hexagonal PtTiZn in P6$_3$/mmc by DFT (r2SCAN) => calculated band gap with spin-orbit coupling 0.00 eV
NiTe2O6F2 in P-3, on the lattice of PtTe2O6F2 by hybrid DFT (HSE06) => magnetic moment 0.18 μB/atom